{"compound": "wurtzite-stannite Cu2MnGeS4", "method": "r²SCAN", "upper limit of the energy barrier to polarisation reversal [meV per atom]": 184, "polar well depth ΔE per atom (upper bound) [meV per atom]": 184, "energy of the nonpolar reference structure relative to the polar phase [meV per atom]": 184}
{"compound": "La3FeO6", "space_group": "Cmc2_1", "method": "r²SCAN+U", "upper limit of the energy barrier to polarisation reversal [meV per atom]": 206, "polar well depth ΔE per atom (upper bound) [meV per atom]": 206, "upper limit of the intrinsic coercive field [MV/cm]": 149, "energy of the nonpolar reference structure relative to the polar phase [meV per atom]": 206}
{"compound": "RbAu(IO3)4", "space_group": "C2", "method": "r²SCAN", "upper limit of the energy barrier to polarisation reversal [meV per atom]": 302, "upper limit of the intrinsic coercive field [MV/cm]": 127, "energy of the nonpolar reference structure relative to the polar phase [meV per atom]": 302}
{"compound": "TeSe5", "space_group": "C2", "method": "r²SCAN+rVV10", "upper limit of the energy barrier to polarisation reversal [meV per atom]": 58.0, "polar well depth ΔE per atom (upper bound) [meV per atom]": 58.0, "upper limit of the intrinsic coercive field [MV/cm]": 7.8, "energy of the nonpolar reference structure relative to the polar phase [meV per atom]": 58.0}
{"compound": "Sr2MgP2", "space_group": "Cmc2_1", "method": "r²SCAN+rVV10", "upper limit of the energy barrier to polarisation reversal [meV per atom]": 104, "polar well depth ΔE per atom (upper bound) [meV per atom]": 104, "upper limit of the intrinsic coercive field [MV/cm]": 99.0, "energy of the nonpolar reference structure relative to the polar phase [meV per atom]": 104}
{"compound": "Pr3Si6N11", "space_group": "P4bm", "method": "r²SCAN", "remark": "4f levels left out", "upper limit of the energy barrier to polarisation reversal [meV per atom]": 316, "upper limit of the intrinsic coercive field [MV/cm]": 55.3, "energy of the nonpolar reference structure relative to the polar phase [meV per atom]": 316}